Simulation summary

compound	symmetry	functional	remark	result
NaYVWO6	P21	r²SCAN+U	-	magnetic moment per formula unit 0.00 μB
tetragonal UNTe	No. 129	r²SCAN+rVV10	-	net moment per formula unit 1.01 μB
monoclinic Gd3SbO3	No. 12	DFT (PBEsol)	not the ground state	total spin moment 20.93 μB/formula unit
trigonal CaMg2P2	No. 164	r²SCAN+rVV10	-	magnetic moment 0.00 μB/formula unit
tetragonal ThRu2Si2	No. 139	r2SCAN meta-GGA	-	total spin moment 0.00 μB per formula unit
ZnGa2S4	P-42m	r²SCAN+rVV10	-	magnetic moment 0.00 μB per formula unit
ScIr2In	Fm-3m	r2SCAN meta-GGA	-	net moment 0.00 μB/formula unit
orthorhombic Ta3MnB3	No. 63	r2SCAN meta-GGA	-	M_tot 1.74 μB per formula unit